La2FeAl (Cm) / r2SCAN meta-GGA / resistivity times mean free path along worst axis 50.7 ×10⁻¹⁶ Ω m² / spin polarisation of current 27 %
Tl2MnPuCl8 (P2/m) / HSE06 hybrid DFT / theoretical band gap 1.20 eV